{"compound": "rhombohedral ordered Hg0.5Zn0.5O", "space_group": "R-3m", "system": "bands: hse06, direction: slowest, kelvin: 600, field: 100, length: 50", "method": "ensemble Monte Carlo (on r2SCAN's valleys corrected by HSE06)", "remark": "with imaginary phonons left out", "electron mobility along the field by Monte Carlo at 600 K, in the slowest direction [cm²/(V s)]": 39}